Within HSEsol, Cr6SnP (Pm-3) is found to have a unit-cell volume (8 atoms) of 95.82 Å³ and a volume per atom of 11.98 Å³.
Within r2SCAN, AgCuAsO4 (I-4) is found to have a cell volume (Z = 2) of 189.1 Å³ and a volume per atom of 13.51 Å³.
Within MACE-MPA-0 (machine-learned potential), LiBiHf2O6 (Fm-3m) is found to have a conventional cell volume (40 atoms) of 551.3 Å³.
TiGeSi (F222) was studied in PBE, where its unit cell volume (Z = 8) equals 363.6 Å³.
SrMg2Sb2 (P-3m1) was studied in optB88-vdW, where its cell volume equals 155.3 Å³ and its number of atoms in the cell equals 5.
Within r2SCAN, CaYPdAg (F-43m) is found to have a cell volume V of 361.7 Å³ and a number of atoms in the cell of 16.
TaW2O8 (Amm2) was studied in PBEsol, where its cell volume V equals 255.6 Å³ and its number of formula units Z equals 2.
Within PBE, MoAlGe (P3212) is found to have a unit cell volume (Z = 3) of 137.6 Å³.
PtTa2S4Se2 (C2/m) was studied in r²SCAN+D3(BJ), where its volume of the unit cell (Z = 2) equals 364.0 Å³.
Pt4CuAl3 (Pmmm) was studied in r2SCAN, where its cell volume V (Z = 1) equals 112.3 Å³.
Within PBEsol, KYIrO4 (I4mm) is found to have a unit cell volume (14 atoms) of 181.4 Å³.
Within PET-OMat-S (machine-learned potential), CuGaO2 (Pna21) is found to have a cell volume of 196.9 Å³ and a number of atoms in the cell of 16.
Within vdW-DF-cx, W2TeS3 (P3m1) is found to have a unit cell volume of 115.6 Å³ and a number of atoms in the cell of 6.
Within r²SCAN+rVV10, Ge2SO3 (Cm) is found to have a cell volume V (24 atoms) of 324.3 Å³ and a volume per atom of 13.51 Å³.
Within MS-B86bl, BaPd2Si2 (P4/nmm) is found to have a conventional cell volume (10 atoms) of 208.8 Å³.
Within r2SCAN, Nb3Al2C (P4132) is found to have a unit cell volume (Z = 4) of 357.1 Å³.
Within PET-MAD-S 1.6 (machine-learned potential), In2Al3As5 (C2) is found to have a cell volume V (20 atoms) of 498.6 Å³.
CaBi2O4 (C2/m) was studied in LDA, where its unit cell volume (14 atoms) equals 228.6 Å³.
Within PBEsol, Li3LuBr6 (R3) is found to have a unit-cell volume (hexagonal axes) of 739.3 Å³ and a number of formula units Z of 3.
Within rVV10, Ca2PbBr6 (C2/m) is found to have a unit cell volume of 603.5 Å³, a number of formula units Z of 2 and a volume per atom of 33.53 Å³.
Within PBEsol, In3AlP4 (Pmmm) is found to have a cell volume V of 158.9 Å³ and a number of atoms in the cell of 8.
Within r²SCAN+rVV10, Na2SeO4 (Fddd) is found to have a volume of the conventional unit cell of 755.4 Å³ and a number of atoms in the cell of 56.
PdCuSb2 (P-3m1) was studied in PET-OMAD-S (machine-learned potential), where its volume of the unit cell (4 atoms) equals 78.15 Å³.
Within HSE06, Ag7In (Fm-3m) is found to have a cell volume V of 581.1 Å³ and a number of formula units Z of 4.
MgSnP2 (I-42d) was studied in r2SCAN, where its volume of the unit cell equals 400.3 Å³ and its number of formula units Z equals 4.
Within r2SCAN, Li6BeO4 (Cmcm) is found to have a unit cell volume (44 atoms) of 346.3 Å³.
ZnSnO3 (Pnma) was studied in MACE-MPA-0 (machine-learned potential), where its unit-cell volume (Z = 4) equals 229.4 Å³.
PdAu4 (Immm) was studied in PBEsol, where its unit-cell volume equals 164.7 Å³, its number of atoms in the cell equals 10 and its volume per atom equals 16.47 Å³.
Within PBE+D3(BJ), Sn3ZnO4 (I4mm) is found to have a unit cell volume of 272.8 Å³, a number of formula units Z of 2 and a volume per atom of 17.05 Å³.
Within PBE, BaSrPt10 (P6/mmm) is found to have a cell volume (12 atoms) of 232.9 Å³ and a volume per atom of 19.41 Å³.
Within r2SCAN, In2AsPO6 (R3m) is found to have a unit cell volume (hexagonal axes) of 466.5 Å³ and a number of formula units Z of 3.
Cd3MgS3Te (Amm2) was studied in r2SCAN, where its unit cell volume equals 348.6 Å³ and its number of formula units Z equals 2.